First-principles data

formula	space group	method	percentage lattice strain Δa/a at 1% volume dilatation	per cent change in b-axis length for a unit-cell volume change of 1 per cent	% change in c per 1% change in cell volume
Sc2CoSi2	C2/m	DFT-r2SCAN	0.33	0.33	0.35